DFT results

Within r²SCAN+rVV10, tetragonal Y$_{2}$SiSe (I4$_{1}$/amd, #141) (remark: the crystal is unstable) is found to have an energy given off on taking up O2 of 11.60 eV per molecule.